DFT results

1. Zr<sub>3</sub>N [No. 182]: r²SCAN D<sub>calc</sub> 6.52 g/cm3, energy relative to competing phases -3 meV atom⁻¹, atomisation energy per atom 6.50 eV/atom, N(E<sub>F</sub>) 0.39 per eV per atom
2. Na<sub>2</sub>LiGe<sub>3</sub>SeS<sub>5</sub> [No. 2]: HSE06 atomic volume 24.4 Å³/atom
3. Pm-3m ScF<sub>3</sub>(110)/R-3 CaSnF<sub>6</sub>(01-12) heterojunction: r2SCAN+rVV10 with HSE06 band edges hole barrier from ScF<sub>3</sub> into CaSnF<sub>6</sub> -0.265 eV, electron barrier from CaSnF<sub>6</sub> into ScF<sub>3</sub> 0.557 eV
4. PdPt<sub>5</sub>Sb<sub>2</sub> [No. 55]: r²SCAN occupation n_5p per Sb atom 3.1, band center ε_5p − E<sub>F</sub> of occupied Sb states -5.49 eV
5. La<sub>3</sub>CoCu<sub>2</sub> [No. 62]: r²SCAN formation energy -0.05 eV/atom
6. Sr<sub>2</sub>NiO<sub>3</sub>F [No. 129]: r²SCAN D<sub>calc</sub> 5.374 g/cm3, ⟨d<sub>NN</sub>⟩ 2.160 Å, a-axis lattice constant 3.738 Å, lattice parameter c 13.31 Å, average F-site bond length (18 nearest neighbors) 3.120 Å
7. MnCu<sub>2</sub>Ga [No. 225]: HSEsol calculated VBM–CBM gap 0.00 eV
8. Y<sub>3</sub>PdSn<sub>3</sub> [No. 12]: r²SCAN elastic constant C<sub>44</sub> 51.9 GPa, elastic constant C<sub>55</sub> 34.9 GPa, elastic constant C<sub>66</sub> 40.7 GPa, elastic constant C<sub>15</sub> -0.9 GPa, elastic constant C<sub>25</sub> 3.8 GPa, elastic constant C<sub>35</sub> 1.7 GPa
9. Y(0001)/MoTe<sub>2</sub> monolayer: r2SCAN+rVV10 unrelaxed W<sub>sep</sub> 1.760 J m-2, height of the monolayer above the substrate surface 2.647 Å, work function Φ of the contact 3.316 eV, E<sub>vac</sub>(with sheet) − E<sub>vac</sub>(without sheet) 1.064 eV
10. BaAgSi<sub>3</sub> [No. 107]: r²SCAN rigidity modulus 43.8 GPa, elastic modulus (E) 109 GPa, Poisson's ratio ν 0.24, D<sub>calc</sub> 5.20 g/cm3, bulk modulus (K) 70.6 GPa, elastic anisotropy (universal index) 0.31
11. Fe<sub>3</sub>Ni<sub>2</sub> [No. 123]: r²SCAN maximum local magnetic moment 2.94 Bohr magnetons, J<sub>s</sub> 2.01 T, magnitude of the spin polarisation of the Fermi-level density of states 59 %, energy change from FM to the most stable non-FM ordering 24 meV per magnetic atom [experimental value: Fe0.6Ni0.4 (alloy, Fm-3m): ordered moment = 2.44 μB (polycrystal, for Fe, 298 K, disordered, neutron scattering); Fe0.6Ni0.4 (alloy, L1_0, P4/mmm): saturation magnetisation = 1.847 T (film)]
12. GdIrBr6 [C2]: HSE06 calculated smallest direct gap 3.19 eV, bandgap calculated with spin–orbit coupling (SOC) 2.95 eV
13. In<sub>2</sub>PbBr<sub>2</sub>I<sub>2</sub> [No. 12]: GGA-PBEsol frequency of the lowest Γ-point optical mode (negative values denote imaginary frequencies) 27.70 1/cm, mean electronic dielectric constant ε<sub>∞</sub> 7.328, static refractive index n(0) averaged over directions 2.707
14. Ca5GeBr12 [C2/m]: r2SCAN+rVV10 energy above the convex hull 3 meV atom⁻¹, atomisation energy per atom 3.83 eV/atom, D<sub>calc</sub> 3.59 g/cm3
15. Sc<sub>3</sub>Fe<sub>2</sub>Si<sub>3</sub> [No. 63]: r2SCAN + SOC magneto-crystalline anisotropy energy density K<sub>MCA</sub> 0.16 MJ/m³, MCA energy 0.063 meV per magnetic atom
16. PdAu8Al2 [C2/m]: r²SCAN electric field gradient (EFG) V<sub>zz</sub> at palladium nuclei -1.60 ×10²¹ V/m², EFG asymmetry parameter η at the Pd site 0.33, magnitude of the Pd quadrupole coupling constant 25.5 MHz, frequency of the uppermost Pd NQR line 7.49 MHz, electric field gradient (EFG) V<sub>zz</sub> at aluminum nuclei 0.91 ×10²¹ V/m², EFG asymmetry parameter η at the Al site 0.88
17. Rb2VCl3F [Immm]: r²SCAN (remark: not the ground state) frequency of the lowest Γ-point optical mode (negative values denote imaginary frequencies) 47.29 1/cm
18. PdPtCuGa [No. 216]: r²SCAN imaginary part of the interband dielectric function at 3 eV 8.3, imaginary part of the interband dielectric function at 5 eV 6.6
19. YRhIrGa2 [I-4m2]: r²SCAN elastic constant C<sub>11</sub> 204 GPa, elastic constant C<sub>12</sub> 109 GPa, elastic constant C<sub>13</sub> 106 GPa, elastic constant C<sub>33</sub> 206 GPa, elastic constant C<sub>44</sub> 45.7 GPa, elastic constant C<sub>66</sub> 82.5 GPa
20. ScTaCo2Sb2 [Pmn21]: r²SCAN magnitude of the Ta quadrupole coupling constant 231 MHz, frequency of the uppermost Ta NQR line 47.9 MHz
21. Mg7Zn2In2 [C2/m]: r²SCAN unscreened Drude ħω_p 5.79 eV, smallest eigenvalue of the unscreened plasma frequency tensor 5.40 eV, lowest plasmon energy 11.34 eV, plasmonic FOM (−Re ε/Im ε) at 633 nm 1.7, solar absorptivity of the opaque material 15 %, light transmittance τ<sub>v</sub> of a 10 nm layer 16 %
22. MgZr<sub>3</sub>N [No. 47], (100) plane strained biaxially by -1.2%: GGA-PBEsol frequency of the lowest Γ-point optical mode (negative values denote imaginary frequencies) 138.3 1/cm
23. CsSb(PO<sub>4</sub>)<sub>2</sub> [No. 147], at 600 kelvin: r²SCAN a-axis phonon thermal conductivity κ<sub>ph</sub> 1.6 W/(m K), b-axis lattice thermal conductivity 1.6 W/(m K), κ<sub>L</sub> along c 0.63 W/(m K)
24. Ga<sub>5</sub>P<sub>3</sub>Se<sub>3</sub> [No. 25], at 600 kelvin: r²SCAN frequency ω at which the normalized cumulative κ<sub>L</sub> reaches 50% 49 1/cm, frequency ω at which the normalized cumulative κ<sub>L</sub> reaches 90% 115 1/cm